First-principles data

BaLuIn2 (P4/mmm) by PBEsol => heat of formation -0.44 eV per atom
Pd2PtAgAu4 (No. 123) by r2SCAN => calculated energy gap 0.00 eV
YScIn2N4 (No. 166), uniaxial strain ε = +0.8% along [0001] by r2SCAN => volume 12.9 Å3/atom
HfMo4Se9Te (No. 156) by rVV10 => near-Fermi-level density of states (DOS, window half-width ≈ 0.4 eV) 0.662 states/eV per atom, polycrystalline shear modulus in the Voigt-Reuss-Hill approximation 25.25 GPa, Young's modulus (Voigt–Reuss–Hill average) 63.28 GPa, single-crystal elastic constant C11 108.4 GPa, single-crystal elastic constant C12 12.62 GPa, single-crystal elastic constant C13 27.24 GPa
HfZrSi2O8 (No. 119) by r2SCAN => maximum TSM electromechanical coupling k² 0.0 %, maximum effective transverse piezoelectric coefficient e31,f 0.03 C/m², energy-harvesting figure of merit FOM_max 0.01 GPa
NiCu3 (No. 139) by r2SCAN => highest phonon energy ħω_max 35 meV
Y2S3 (No. 62), Hf substitutional on Y (Hf_Y), 4c site (0.01, 0.25, 0.19) by r²SCAN with HSE06 band edges => (+1/0) donor level above the valence band 1.43 eV, (+1/0) donor level below the conduction band 0.02 eV
V6NiPt (No. 200) by r2SCAN => lightness (L*) 86, a* -1, CIE b* 7, CIELAB chroma C* 7